Computed values

Formula  System  Method  avg. NN distance r<sub>NN</sub> [Å]  Shortest O–neighbor distance in the first coordination shell [Å]  Maximum first-shell O–neighbour separation r<sub>max</sub> [Å]
orthorhombic CaZrO<sub>3</sub>  uniaxially strained by +1.6% along [010], zero transverse strain  r²SCAN  2.156  2.098  2.458